Simulation summary

1. VMoO5 in P4/n, at 300 K: r2SCAN+U+rVV10 frequency at which the normalised accumulated lattice thermal conductivity reaches 50% 62 cm-1, frequency at which the normalised accumulated lattice thermal conductivity reaches 90% 241 cm-1
2. YScTeO6 in P-31c, at 300 K: r²SCAN frequency at which the normalised accumulated lattice thermal conductivity reaches 50% 72 cm-1, frequency at which the normalised accumulated lattice thermal conductivity reaches 90% 166 cm-1
3. ottemannite Sn2S3, at 300 K: r2SCAN+rVV10 frequency at which the normalised accumulated lattice thermal conductivity reaches 50% 43 cm-1, frequency at which the normalised accumulated lattice thermal conductivity reaches 90% 116 cm-1
4. ZnCoAl4O8 in F-43m, at 600 K: r2SCAN+U frequency at which the normalised accumulated lattice thermal conductivity reaches 50% 109 cm-1, frequency at which the normalised accumulated lattice thermal conductivity reaches 90% 333 cm-1
5. Bi2Te2S in P21/m, at 300 K: r2SCAN+rVV10 frequency at which the normalised accumulated lattice thermal conductivity reaches 50% 37 cm-1, frequency at which the normalised accumulated lattice thermal conductivity reaches 90% 98 cm-1
6. ZnInPS in R3m, at 600 K: r²SCAN frequency at which the normalised accumulated lattice thermal conductivity reaches 50% 41 cm-1, frequency at which the normalised accumulated lattice thermal conductivity reaches 90% 89 cm-1
7. Mg(VO)2(PO4)2 in C2/m, at 600 K: r2SCAN+U frequency at which the normalised accumulated lattice thermal conductivity reaches 50% 87 cm-1, frequency at which the normalised accumulated lattice thermal conductivity reaches 90% 363 cm-1
8. CuMnCr4Se8 in F-43m, at 300 K: r²SCAN frequency at which the normalised accumulated lattice thermal conductivity reaches 50% 42 cm-1, frequency at which the normalised accumulated lattice thermal conductivity reaches 90% 91 cm-1